{"compound": "Cu2SiO3", "space_group": "Imm2, #44", "method": "r²SCAN", "effective hole mass along the crystallographic c axis [m_e]": 4.9, "hole effective mass along the a axis [m_e]": 5.1, "hole effective mass along b [m_e]": 5.3}